Calculated properties

We ran r2SCAN meta-GGA on a Ru substitutional on Ir (site 2 of 2) in V3MnIr4 [No. 65] (site fraction 1/16) (remark: doubtful) and found that its substitutional energy is 0.63 eV.
When TlCeGeS4 [P-1] is calculated with r²SCAN+rVV10, the average electron effective mass is 6.20 m0.
We ran revPBE+D3 on beta-LiGaO2 and found that its formation energy from the elements is -2.03 eV atom⁻¹.
When Ce3ScO4Br4 [No. 38] is calculated with r²SCAN+rVV10, the ⟨V_Bader⟩(Ce) is 18.4 Å3, the ⟨V_Bader⟩(Sc) is 10.4 Å3, the ⟨V_Bader⟩(O) is 12.4 Å3 and the ⟨V_Bader⟩(Br) is 32.1 Å3.
We ran r²SCAN+rVV10 on P-6m2 WN(10-12) on I-4 ZnAl2Se4(100) and found that its smallest cross-interface atomic separation is 2.53 Å and its interface dipole barrier is -1.40 eV.
When a film of FePd(001) [P4/mmm] on TlCl(100) [Pm-3m] is calculated with r²SCAN+rVV10 with HSE06 band edges (remark: this method failed a lab check: a barrier's change between two metals on one substrate), the Schottky barrier height for electrons is 0.88 eV and the Schottky barrier height for holes is 1.38 eV.
We ran r²SCAN + SOC on conduction electrons in Ca3Ge2P4 [No. 14] (remark: The undoped crystal's own electrons and holes change the coefficient by 10 μV/K or more up to 10¹⁸ per cm³ at 900 K, and the second set's often at heavier doping and lower temperature too. Those values hang on the gap, and on giving electrons and holes the same relaxation time. r2SCAN usually makes a gap too narrow. HSE06 gives these bands a gap of 1.37 eV) and found that its peak relaxation-time-normalized power factor at room temperature is 11 ×10¹⁰ W/(m K² s), its peak relaxation-time-normalized power factor at 600 K is 29 ×10¹⁰ W/(m K² s) and its peak relaxation-time-normalized power factor at 900 K is 43 ×10¹⁰ W/(m K² s).
When the (1 1 0) Ga2Si2O7 surface [No. 12] is calculated with r2SCAN meta-GGA, the surface ionisation energy is 8.25 eV.